Simulation summary

Q: What does SOGGA give for PtNi3S6 in R32 (remark: doubtful: it includes the strain energy of another functional's geometry)?
A: The energy difference ΔE with respect to the R3 ordered configuration is 4.925 meV atom⁻¹.